With r2SCAN+rVV10, we obtain for monoclinic Tl$_3$Ce$_2$NdS$_6$ in C2/m, #12 an electron density-of-states effective mass of 7.5 m_0, an effective DOS N$_c$ (T = 300 K) of 5.2e+20 cm^-3, a separation between the lowest conduction band and the next one of the same spin of 0.00 eV, a separation between E$_c$↑ and E$_c$↓ of 0.32 eV, a valence-band density-of-states effective mass of 13 m_0 and a N$_v$ at 300 K of 1.2e+21 cm^-3.

With r²SCAN, we obtain for orthorhombic Zn(AsF$_6$)F in Imma, #74 an electron density-of-states effective mass of 0.72 m_0, an effective DOS N$_c$ (T = 300 K) of 1.5e+19 cm^-3, an energy difference between the first and second conduction bands of 1.46 eV, a hole mass of 2.5 m_0, a valence-band density-of-states effective mass of 3.0 m_0 and a N$_v$ at 300 K of 1.3e+20 cm^-3.